According to r²SCAN, trigonal Sr₃TiV₂O₉ (P3̄m1) has a unit cell volume of 172.8 Å³ and a number of formula units Z of 1.